r2SCAN+SOC gives TlGa2Al3As6 in #156 a unit-cell volume (Z = 1) of 287.3 Å³. rev-vdW-DF2 gives InSbTe3 in P2/m a conventional cell volume of 318.0 Å³ and a number of atoms in the cell of 10. DFT-PBE predicts that AlGaF6 in R-3 has a cell volume (hexagonal axes) of 291.0 Å³ and a number of formula units Z of 3. MACE-MPA-0 (machine-learned potential) predicts that TiW in #123 has a unit cell volume (2 atoms) of 31.76 Å³. DFT-PBEsol predicts that NiPt3Te4 in #69 has a unit cell volume of 806.7 Å³, a number of formula units Z of 4 and a volume per atom of 25.21 Å³. DFT-PBEsol gives BaCu2O3 in Cmmm a volume of the conventional unit cell of 177.9 Å³ and a number of atoms in the cell of 12. DFT-r2SCAN gives Nb3S4 in P63/m a unit-cell volume of 272.9 Å³, a number of atoms in the cell of 14 and a volume per atom of 19.49 Å³. SevenNet-l3i5 (machine-learned potential) predicts that VTaNbC3 in I4mm has a cell volume of 128.8 Å³ and a number of formula units Z of 2. DFT-PBEsol predicts that beta-hafnium has a unit cell volume of 42.73 Å³, a number of atoms in the cell of 2 and a volume per atom of 21.37 Å³. DFT-r2SCAN predicts that K2CuPd3O6 in #166 has a unit cell volume (hexagonal axes, Z = 3) of 575.3 Å³. DFT-PBEsol gives Sr2CuZnN in P4/mmm a cell volume (Z = 1) of 105.2 Å³ and a volume per atom of 21.04 Å³. optB86b-vdW gives vanadium in #223 a volume of the conventional unit cell of 107.1 Å³ and a number of atoms in the cell of 8. DFT-r2SCAN gives cubic SrVO3 in Pm-3m a cell volume V (Z = 1) of 56.65 Å³. r2SCAN+U+rVV10 gives CrZrF6 in #139 a volume of the unit cell of 276.6 Å³, a number of formula units Z of 2 and a volume per atom of 17.29 Å³. DFT-r2SCAN predicts that AgSbSe in #62 has a unit cell volume of 353.8 Å³ and a number of formula units Z of 4. HSEsol gives inverse spinel cobalt gallate in #74 a volume of the unit cell of 279.2 Å³, a number of atoms in the cell of 28 and a volume per atom of 9.970 Å³. DFT-PBEsol predicts that Mg3In2Ge3 in #62 has a unit-cell volume of 710.4 Å³ and a number of formula units Z of 4. DFT-r2SCAN gives Cs4AuInSn3 in #9 a cell volume V of 1569 Å³ and a number of formula units Z of 4. PET-MAD-S 1.6 (machine-learned potential) predicts that Sc6Zn2CS in #12 has a volume of the unit cell of 383.7 Å³ and a number of atoms in the cell of 20. rev-vdW-DF2 gives FrRbS in R-3m a volume of the conventional unit cell (hexagonal axes, 18 atoms) of 767.3 Å³. PET-MAD-S 1.6+D3(BJ) (machine-learned potential) gives GaAlIn3BP6 in Cm a unit cell volume (Z = 2) of 501.5 Å³. PW91 predicts that In4SbAs3 in P-43m has a volume of the conventional unit cell of 247.4 Å³ and a number of formula units Z of 1. HSEsol gives Mg16OTe8S7 in I-4 a conventional cell volume of 1665 Å³ and a number of atoms in the cell of 64. r2SCAN0 gives Ca2HfO4 in #55 a cell volume V (Z = 2) of 181.9 Å³ and a volume per atom of 12.99 Å³. DFT-PBEsol gives ReNiBi in #216 a conventional cell volume (Z = 4) of 219.2 Å³. DFT-r2SCAN gives Pt5AlSb in #123 a cell volume (7 atoms) of 116.8 Å³ and a volume per atom of 16.68 Å³. DFT-PBE predicts that CuSbF7 in Imma has a unit cell volume of 641.2 Å³ and a number of atoms in the cell of 36. DFT-r2SCAN gives Sr2MgPt3Al4 in #115 a cell volume of 205.0 Å³ and a number of atoms in the cell of 10. r2SCAN+rVV10 predicts that Cs3CdCl5 in #140 has a volume of the unit cell (Z = 4) of 1239 Å³. DFT-r2SCAN predicts that K3Cu3P2 in R-3m has a unit cell volume (hexagonal axes, Z = 3) of 555.1 Å³. DFT-PBEsol predicts that tetragonal tungsten trioxide in #129 has a unit cell volume of 111.5 Å³, a number of atoms in the cell of 8 and a volume per atom of 13.93 Å³. DFT-PBEsol predicts that Ca2PtAu in #38 has a cell volume of 185.8 Å³ and a number of formula units Z of 2.